Calculated properties

r2SCAN run on Y2Mg7Sn intermetallic [P4/mmm, tetragonal] finished: volume of the conventional unit cell (Z = 2) = 490.4 Å³
r2SCAN run on SrMg2PtPb intermetallic [I4mm, tetragonal] finished: unit cell volume (10 atoms) = 252.8 Å³
PBEsol run on SnGe (tin germanide) [F-43m, cubic] finished: volume of the unit cell = 228.4 Å³, number of formula units Z = 4
r2SCAN run on AgPdO2 [Pmna] finished: cell volume (8 atoms) = 107.8 Å³
r²SCAN+rVV10 run on Mn3As2 [P21/m] finished: unit-cell volume (Z = 2) = 204.2 Å³, volume per atom = 20.42 Å³
PBE+D3(BJ) run on PbSnO3 (lead tin oxide) [Cmcm, orthorhombic] finished: conventional cell volume = 284.2 Å³, number of atoms in the cell = 20
PBE run on SnSiO4 [C2221, orthorhombic] finished: unit cell volume = 418.7 Å³, number of formula units Z = 4
PBEsol run on RuFeO3 [R3c] finished: volume of the unit cell (hexagonal axes, 30 atoms) = 292.5 Å³
PET-MAD-S 1.6 (machine-learned potential) run on Ba2SnTiSe6 [Pmm2] finished: cell volume V = 297.2 Å³, number of formula units Z = 1
r2SCAN run on GdAl31O48 (gadolinium aluminum oxide) [P1, triclinic] finished: volume of the unit cell (Z = 1) = 680.0 Å³
LDA run on galena (PbS) [Fm-3m] finished: unit cell volume = 199.2 Å³, number of atoms in the cell = 8
r2SCAN run on Ru3RhAl4 [Pmmm] finished: unit-cell volume (Z = 1) = 105.9 Å³
PET-MAD-S 1.6 (machine-learned potential) run on WO3 (tungsten oxide) [R-3c, rhombohedral] finished: cell volume (hexagonal axes) = 318.1 Å³, number of atoms in the cell = 24, volume per atom = 13.26 Å³
r²SCAN+SOC run on RbIrS2 (rubidium iridium sulfide) [P-3m1, trigonal] finished: unit-cell volume (Z = 1) = 85.99 Å³
r²SCAN+rVV10 run on TaTe2Cl2 [P-1, triclinic] finished: volume of the unit cell (Z = 2) = 267.5 Å³, volume per atom = 26.75 Å³
rev-vdW-DF2 run on ZrWMo2Se2Te6 [Pm] finished: conventional cell volume = 302.5 Å³, number of formula units Z = 1, volume per atom = 25.20 Å³
PBEsol run on KLu2FeO6 (potassium lutetium iron oxide) [R-3, rhombohedral] finished: unit cell volume (hexagonal axes) = 406.3 Å³, number of atoms in the cell = 30
r²SCAN+U+rVV10 run on LaCuO2 (lanthanum copper oxide) [P21/m, monoclinic] finished: unit cell volume (8 atoms) = 119.6 Å³
PET-OMAD-S+D3(BJ) (machine-learned potential) run on Al2SeS [P63mc, hexagonal] finished: cell volume = 175.5 Å³, number of formula units Z = 2, volume per atom = 21.93 Å³
vdW-DF-cx run on BaGa intermetallic [R-3m, rhombohedral] finished: unit cell volume (hexagonal axes, 12 atoms) = 448.3 Å³
PBE run on HfTiSiGe [Pm] finished: unit cell volume (8 atoms) = 134.1 Å³, volume per atom = 16.76 Å³
MACE-MPA-0 (machine-learned potential) run on TaSbO5 [I4mm, tetragonal] finished: unit cell volume (Z = 2) = 265.6 Å³
r2SCAN run on Ta4CuGa intermetallic [I422, tetragonal] finished: conventional cell volume (Z = 2) = 196.0 Å³
r²SCANh run on NaSr5GeSe5 [Pm] finished: unit-cell volume = 1451 Å³, number of atoms in the cell = 48
r2SCAN run on HfZrO4 (hafnium zirconium oxide) [P-4m2, tetragonal] finished: unit cell volume = 66.72 Å³, number of atoms in the cell = 6
LDA run on Zn4S3Te [R3m] finished: unit cell volume (hexagonal axes) = 497.3 Å³, number of formula units Z = 3
PET-OMAD-S (machine-learned potential) run on SrN2 (strontium nitride) [I4/mmm, tetragonal] finished: cell volume V = 88.33 Å³, number of atoms in the cell = 6
vdW-DF-C09 run on In [Cmcm, orthorhombic] finished: volume of the conventional unit cell (4 atoms) = 106.6 Å³
PET-OMat-S (machine-learned potential) run on Hg2Sn2Se3Te [Pmmm, orthorhombic] finished: cell volume = 219.6 Å³, number of atoms in the cell = 8, volume per atom = 27.45 Å³
LDA run on InGa2N3 [P3m1] finished: conventional cell volume = 150.3 Å³, number of formula units Z = 2, volume per atom = 12.53 Å³
r2SCAN run on Hf3TiN4 (hafnium titanium nitride) [R-3m, rhombohedral] finished: unit-cell volume (hexagonal axes) = 266.4 Å³, number of formula units Z = 3
MS2 run on Cd2SeTe [Amm2] finished: conventional cell volume = 213.7 Å³, number of formula units Z = 2